DFT results

Y3Mg3CuAgZn (space group P-6) by DFT-r2SCAN => ΔE_hull 1 meV per atom, atomisation energy per atom 3.13 eV atom⁻¹, Fermi-level density of states 0.82 per eV per atom, bare electronic specific heat coefficient γ 17.46 mJ/(mol K²), calculated density 4.72 g cm⁻³
HfSeS (space group P2_1/m) by r2SCAN+rVV10 => phonon entropy at 50 K 12.6 J/(mol K), phonon entropy at 100 K 35.4 J/(mol K), phonon entropy at 200 K 73.8 J/(mol K), phonon entropy at 298 K 100.8 J/(mol K), phonon entropy at 600 K 150.9 J/(mol K), phonon entropy at 1000 K 188.7 J/(mol K)
Y3Sc4Pt4 (space group Immm) by DFT-r2SCAN => ΔE_hull 82 meV per atom, atomisation energy per atom 5.68 eV atom⁻¹, Fermi-level density of states 1.00 per eV per atom, bare electronic specific heat coefficient γ 26.0 mJ/(mol K²), calculated density 8.39 g cm⁻³, formation enthalpy with spin-orbit coupling -1.029 eV atom⁻¹
Fe2Pd9Sn (space group P4/mmm) by DFT-r2SCAN => ΔE_hull 17 meV per atom, atomisation energy per atom 4.38 eV atom⁻¹, Fermi-level density of states 0.46 per eV per atom, bare electronic specific heat coefficient γ 12.8 mJ/(mol K²), calculated density 11 g cm⁻³, formation enthalpy with spin-orbit coupling -0.252 eV atom⁻¹